formula	space group	system	theory	result
Sc2IrAl3	P6_3/mmc	193Ir Mössbauer resonance	r2SCAN	isomer shift against Ir metal (Ir) 0.50 mm/s
NiO2F2	P-1	[010] axis strained uniaxially by -2.4%	rVV10	lowest optical phonon at the zone centre (negative if imaginary) 148.5 cm⁻¹